Computed values

Sc2SnF8 in Cmc21 / r2SCAN+rVV10 / unit cell volume: 723.4 Å³ / number of formula units Z: 4
K6Mo3O13Rb in P-1 / r2SCAN+U / unit cell volume: 884.6 Å³ / number of atoms in the cell: 46
Cu3P8SiSn3Zn in C2 / GGA-PBEsol / unit cell volume (32 atoms): 647.1 Å³
F8TaTl in C2/c / r2SCAN+rVV10 / unit cell volume (80 atoms): 1172 Å³ / volume per atom: 14.65 Å³
Al2Ga6Lu in P6/mmm / r²SCAN / unit cell volume: 159.5 Å³ / number of formula units Z: 1 / volume per atom: 17.72 Å³
lithium aluminum tetrafluoride (LiAlF4) in I-4 / r2SCAN+rVV10 / unit cell volume: 253.3 Å³ / number of formula units Z: 2 / volume per atom: 21.11 Å³
RbNa2AsCl6 in R-3 / HSE / unit cell volume (hexagonal axes): 942.8 Å³ / number of formula units Z: 3
BiIrO8Y2 in Cmmm / r²SCAN / unit cell volume: 328.3 Å³ / number of atoms in the cell: 24 / volume per atom: 13.68 Å³
B2Nb4SeSn in P-6m2 / DFT-LDA / unit cell volume: 121.4 Å³ / number of atoms in the cell: 8 / volume per atom: 15.18 Å³
AsIn4Sb3 in P-43m / PET-OMAD-S (machine-learned potential) / unit cell volume (8 atoms): 263.3 Å³
C9H16N2O7S in P21 / r2SCAN+rVV10 / unit cell volume (70 atoms): 661.5 Å³
MgO4Sr in C2 / MACE-MPA-0 (machine-learned potential) / unit cell volume: 152.3 Å³ / number of atoms in the cell: 12
Mn2SiSnY in Cmcm / HSE / unit cell volume (20 atoms): 409.8 Å³
Ca6Si2Zn in Immm / r²SCAN / unit cell volume: 1056 Å³ / number of atoms in the cell: 36
B3FeMo4 in I4/mcm / r²SCAN / unit cell volume: 356.2 Å³ / number of formula units Z: 4
Cd5S4Se in R3m / PBEsol+D3(BJ) / unit cell volume (hexagonal axes, 30 atoms): 751.2 Å³
CdF4Li2 in Cmmm / r²SCAN / unit cell volume (Z = 2): 168.8 Å³ / volume per atom: 12.06 Å³
LaY2NbO7 in Cmcm / GGA-PBE / unit cell volume: 609.8 Å³ / number of formula units Z: 4 / volume per atom: 13.86 Å³
NaSnY in P4/nmm / r²SCAN / unit cell volume: 168.5 Å³ / number of formula units Z: 2
Hf2NbSi in P4/mmm / HSE / unit cell volume (4 atoms): 74.28 Å³ / volume per atom: 18.57 Å³
CsLuCdSe3 in Cmcm / r2SCAN+rVV10 / unit cell volume (Z = 4): 725.3 Å³
CaOs2O6 in Pnma / r2SCANh / unit cell volume (Z = 4): 423.4 Å³
AlInS2Se in Cc / PET-OMat-S (machine-learned potential) / unit cell volume: 572.8 Å³ / number of atoms in the cell: 20 / volume per atom: 28.64 Å³
F6In2Zr in P-3m1 / GGA-PBE / unit cell volume (9 atoms): 223.2 Å³ / volume per atom: 24.80 Å³
Pt2Ta5Ti in P-4m2 / vdW-DF3-opt1 / unit cell volume: 134.0 Å³ / number of atoms in the cell: 8
GePdPt in P63mc / r²SCAN / unit cell volume: 96.12 Å³ / number of atoms in the cell: 6
HgS2Zn in P-4m2 / PET-OMAD-S (machine-learned potential) / unit cell volume: 88.17 Å³ / number of formula units Z: 1 / volume per atom: 22.04 Å³
pyrite-type MnSe2 in Pa-3 / PBE+U / unit cell volume: 278.8 Å³ / number of atoms in the cell: 12
BrGdS in R-3m / r2SCAN+rVV10 / unit cell volume (hexagonal axes): 513.2 Å³ / number of atoms in the cell: 18
CuH2Zr2 in I4/mmm / DFT-LDA / unit cell volume: 117.9 Å³ / number of formula units Z: 2
Cd3Li2Sb4Sn in P4/mmm / r²SCAN / unit cell volume: 244.8 Å³ / number of atoms in the cell: 10 / volume per atom: 24.48 Å³
Ca4K2O16Si4U in P-1 / r²SCAN / unit cell volume (Z = 1): 391.2 Å³